Simulation summary

At the PBEsol+DMFT at 600 K with a fixed double counting, paramagnetic level, Fe4GaS8 in F-43m (double counting: fixed, bands: pbesol, kelvin: 600) shows a paramagnet's gap by DMFT of 0.0 eV, a mass enhancement by DMFT of 1.63, an electronic heat capacity coefficient γ by DMFT, per formula unit of 34.4 mJ/(mol K²), a paramagnet's largest lasting local moment along one axis by DMFT of 0.59 μB and a largest instantaneous local moment along one axis by DMFT of 1.82 μB.